Calculated properties

Calculations on alpha-IrV (Cmmm) with revPBE yield a conventional cell volume (8 atoms) of 111.8 Å³.
With r2SCAN meta-GGA, we obtain for AgCuLa2 (P4/mmm) a cell volume V (Z = 1) of 103.6 Å³.